DFT results

Within r2SCAN with spin–orbit coupling, full-Heusler Ru2CrAl (Fm-3m) is found to have an orbital moments (spins along c, Cr) of -0.014 μB.

Within r2SCAN with spin–orbit coupling, ZrCo2RuB (P4/mmm) is found to have an orbital moments (spins along a, Co) of 0.030 μB.

LiGaCr4Se8 (F-43m) was studied in r2SCAN with spin–orbit coupling, where its orbital moments (spins along a, Cr) equals -0.003 μB.

Within r2SCAN with spin–orbit coupling, LiGa4VO8 (C2/m) is found to have an orbital moments (spins along b, V) of -0.035 μB.

Sc2FeRu4RhB2 (P4/mbm) was studied in r2SCAN with spin–orbit coupling, where its orbital moments (spins along c, Fe) equals 0.050 μB, its orbital moments (spins along c, Ru) equals 0.003 μB and its orbital moments (spins along a, Ru) equals 0.003 μB.

Within r2SCAN with spin–orbit coupling, Hf3Mn2Au (P4/mmm) is found to have an orbital moments (spins along c, Mn) of -0.036 μB and an orbital moments (spins along a, Mn) of -0.027 μB.

CrMnNiGa (F-43m) was studied in r2SCAN with spin–orbit coupling, where its orbital moments (spins along a, Cr) equals -0.012 μB, its orbital moments (spins along a, Mn) equals 0.008 μB and its orbital moments (spins along a, Ni) equals 0.031 μB.

CrMn2Ru (P4/mmm) was studied in r2SCAN with spin–orbit coupling, where its orbital moments (spins along c, Ru) equals -0.016 μB and its orbital moments (spins along a, Ru) equals -0.023 μB.